Computed values

r²SCAN+rVV10 gives hafnium pentatelluride (Cmcm) (temperature: 600 K) a median group velocity of heat-carrying phonons along the direction of highest thermal conductivity of 1.3 km s⁻¹ and a median lifetime of phonons carrying heat along the best-conducting direction of 4.6 ps.